Formula & Symmetry & Theory & Remark & Result \\
\hline
trigonal Se & P3221 & PET-MAD-S 1.6+D3(BJ) (machine-learned potential) & doubtful: it relaxed to a cell whose proportions differ from the given one's by over 8% & unit cell volume (3 atoms) 82.55 Å³ \\
monoclinic Ca2V(PO4)(P2O7) & P21/c & r2SCAN+U & - & unit cell volume 800.4 Å³; number of formula units Z 4; volume per atom 11.77 Å³ \\
TiMoTe & I4/mmm & r2SCAN & - & unit cell volume 235.4 Å³; number of formula units Z 4 \\
hexagonal Pd2Au3In3 & P-62m & SOGGA11 & - & unit cell volume (Z = 1) 152.1 Å³; volume per atom 19.01 Å³ \\
Au2InSn3 & Pn-3m & r2SCAN & - & unit cell volume (12 atoms) 298.7 Å³; volume per atom 24.89 Å³ \\
cubic FrK2As & Fm-3m & r2SCAN & - & unit cell volume 587.8 Å³; number of atoms in the cell 16; volume per atom 36.74 Å³ \\
monoclinic Rb2RuF8 & C2/m & r2SCAN & - & unit cell volume 441.8 Å³; number of formula units Z 2 \\
orthorhombic NaCoN & Cmcm & r2SCAN & - & unit cell volume 159.4 Å³; number of formula units Z 4 \\
ZnSbO3 & R3 & r2SCAN+rVV10 & - & unit cell volume (hexagonal axes) 351.6 Å³; number of formula units Z 6; volume per atom 11.72 Å³ \\
ZnSe & P63/mmc & HSE06 & - & unit cell volume 76.30 Å³; number of atoms in the cell 4 \\
trigonal Mg2CoI6 & P-31m & r2SCAN+U+rVV10 & - & unit cell volume (Z = 1) 300.2 Å³ \\
trigonal Ta2NbC3 & P-3m1 & SevenNet-0 (machine-learned potential) & - & unit cell volume (Z = 1) 67.95 Å³ \\
hexagonal LuAlSn & P-6m2 & PET-OMat-S (machine-learned potential) & - & unit cell volume (3 atoms) 67.58 Å³; volume per atom 22.53 Å³ \\
tetragonal LaAg2GaS4 & I-4 & PBEsol & - & unit cell volume 386.6 Å³; number of formula units Z 2 \\
monoclinic PbBi2O4 & C2/m & MACE-MPA-0 (machine-learned potential) & - & unit cell volume 273.6 Å³; number of formula units Z 2 \\
hexagonal TiPdGe & P-62m & LDA & - & unit cell volume (9 atoms) 134.6 Å³ \\
hexagonal WMo2C3 & P-6m2 & r2SCAN & - & unit cell volume 62.19 Å³; number of atoms in the cell 6 \\
orthorhombic SiGe & Pmna & PBE & - & unit cell volume 176.7 Å³; number of formula units Z 4; volume per atom 22.09 Å³ \\
trigonal MgMn2P2 & P-3m1 & r2SCAN & doubtful & unit cell volume 78.92 Å³; number of formula units Z 1; volume per atom 15.78 Å³ \\
orthorhombic HoFeO3 & Pnma & r2SCAN+U & - & unit cell volume 222.8 Å³; number of formula units Z 4 \\
tetragonal FeRu3Zn2Ge2 & I4mm & PBE & - & unit cell volume 219.1 Å³; number of atoms in the cell 16; volume per atom 13.69 Å³ \\
As2O3 & P21 & r2SCAN+rVV10 & - & unit cell volume (20 atoms) 319.0 Å³ \\
YSc2N3 & P-3m1 & r2SCAN & - & unit cell volume (Z = 1) 74.70 Å³ \\
RuCu3 & P4/mmm & PET-OMat-S (machine-learned potential) & - & unit cell volume 49.69 Å³; number of atoms in the cell 4 \\